Compound; Space group; Case; Method; Remark; Result
monoclinic CaMg(AsO4)F; No. 15; aluminum substituting for magnesium; HSE06; -; "charge-state transition level (+1/-1) referenced to the VBM 5.19 eV; charge-state transition level (+1/-1) under the CBM 1.13 eV"
monoclinic PTO; No. 15; titanium self-interstitial; HSE06; further charges may be stable; "charge-state transition level (+4/+3) referenced to the VBM 2.30 eV; charge-state transition level (+4/+3) under the CBM 1.56 eV; charge-state transition level (+3/+2) referenced to the VBM 3.06 eV; charge-state transition level (+3/+2) under the CBM 0.79 eV; charge-state transition level (+2/+1) referenced to the VBM 3.44 eV; charge-state transition level (+2/+1) under the CBM 0.41 eV"
CaZnOS; P63mc; Eu on Ca's site; HSE06; -; "charge-state transition level (+1/0) referenced to the VBM 2.11 eV; donor ionization energy (+1/0) 1.93 eV"
monoclinic Ba2CaAl2P4; No. 12; calcium vacancy; r2SCAN+rVV10 with HSE06 band edges; further charges may be stable; "charge-state transition level (+2/0) referenced to the VBM 0.44 eV; charge-state transition level (+2/0) under the CBM 0.57 eV; charge-state transition level (0/-2) referenced to the VBM 0.67 eV; charge-state transition level (0/-2) under the CBM 0.35 eV"